Within r2SCAN, NiLa (space group No. 63) (ε<sub>biax</sub> = +2% in the (001) plane) is found to have a maximum first-shell bond length around lanthanum of 3.328 Å and a relative change in the (001) interplanar spacing of -2.521 %.